WC run on GeSeTe, sheet, +1% biaxial strain in its plane finished: average DOS within approximately ±0.2 eV of the Fermi level = 0.505 states/eV per atom